Simulation summary

crystal & symmetry & theory & result \\
\hline
orthorhombic Ti$_{12}$Sn$_{3}$Sb & Pmmm & DFT (r2SCAN) & Ti spin moment magnitude (with SOC) 0.80 μ_B; total spin mag. moment incl. SO coupling 13.61 μB per formula unit \\
tetragonal YbCoIn$_{5}$ & P4/mmm & DFT (r2SCAN) & Co spin moment magnitude (with SOC) 1.00 μ_B \\